With r²SCAN+rVV10, we obtain for CaBr₂(100) on top of BAs(100) a shortest distance across the interface of 2.09 Å.
Calculations on La₃B₂C₂N₂ (C2/m) (+1% (100) biaxial strain) with PBEsol yield a mean atomic volume of 15.5 Å³ per atom.
Calculations on TlAs₂O₆ (P3̄1m) with r²SCAN+SOC yield a valence-band spin-splitting energy of 0.00 meV, a valence-band spin-splitting constant of 0.00 eV Å, a CB spin splitting of 0.00 meV and a spin-splitting parameter α of the conduction band of 0.00 eV Å.
Calculations on Ba₂Ag₂Te₂Se (C2/m) with AM05 yield a calculated energy band gap of 1.28 eV.